* CeV4O12 in Pbcn, No. 60: DFT (r2SCAN) unit-cell volume 1157 Å³, number of atoms in the cell 68, volume per atom 17.02 Å³
* Mg2Si in P-62m: PET-MAD-S 1.6 (machine-learned potential) unit-cell volume 174.4 Å³, number of formula units Z 3
* Bi3O2S2I in I4mm: r2SCAN+rVV10 unit-cell volume 365.6 Å³, number of atoms in the cell 16
* Ba2AgAl7 in P-4m2, No. 115: DFT (r2SCAN) unit-cell volume 236.2 Å³, number of formula units Z 1, volume per atom 23.62 Å³
* tetragonal Ruddlesden-Popper Sr3Hf2O7 in I4/mmm: DFT (r2SCAN) unit-cell volume 352.6 Å³, number of formula units Z 2, volume per atom 14.69 Å³
* Mg6FeCoC8 in P-1: PET-OMat-S (machine-learned potential) unit-cell volume 187.2 Å³, number of atoms in the cell 16
* cubic GeTiO3: DFT (PBE) unit-cell volume 58.52 Å³, number of formula units Z 1, volume per atom 11.70 Å³
* AgCrTe2 in R3m, No. 160: r2SCAN+rVV10 unit-cell volume (hexagonal axes) 310.1 Å³, number of atoms in the cell 12
* Li2Mo3S4 in P1: r2SCANh unit-cell volume (18 atoms) 295.2 Å³
* Si3Ge2Sn in Imm2, No. 44: DFT-LDA unit-cell volume (12 atoms) 267.4 Å³
* BaSr2RhO5 in Immm, No. 71: DFT (r2SCAN) unit-cell volume 271.7 Å³, number of atoms in the cell 18
* TaCu2 in Immm, No. 71: hybrid DFT (HSE06) unit-cell volume 83.35 Å³, number of atoms in the cell 6, volume per atom 13.89 Å³
* CaZn2P2 in P-3m1, No. 164: hybrid DFT (HSE06) unit-cell volume (5 atoms) 96.40 Å³
* AlCd2 in I4/mmm: DFT (PBEsol) unit-cell volume 121.4 Å³, number of atoms in the cell 6
* TiTaN2 in P4/mmm, No. 123: DFT (r2SCAN) unit-cell volume 40.36 Å³, number of atoms in the cell 4
* InGa5NPAs4 in Pmm2, No. 25: hybrid DFT (HSE06) unit-cell volume 252.0 Å³, number of atoms in the cell 12
* Nb2MoO7 in I4mm, No. 107: r2SCAN+rVV10 unit-cell volume (20 atoms) 260.0 Å³
* Pt2Al in P63/mmc, No. 194: DFT (PBEsol) unit-cell volume 87.53 Å³, number of atoms in the cell 6, volume per atom 14.59 Å³
* Rh5Pb3 in Cmmm, No. 65: DFT (PBEsol) unit-cell volume (16 atoms) 269.3 Å³, volume per atom 16.83 Å³
* Ta2Sb in P4/nmm: r2SCAN+rVV10 unit-cell volume 125.7 Å³, number of formula units Z 2
* HfZrCAs in P3m1, No. 156: DFT (PBE) unit-cell volume (Z = 1) 65.30 Å³
* Ti3Co2Cu in P4/mmm, No. 123: EAM (force field) unit-cell volume 86.16 Å³, number of atoms in the cell 6
* Co3InN in Pm-3m, No. 221: r2SCAN+rVV10 unit-cell volume (Z = 1) 55.30 Å³, volume per atom 11.06 Å³
* LuSCl in P42/mmc: r2SCAN+rVV10 unit-cell volume (Z = 4) 314.8 Å³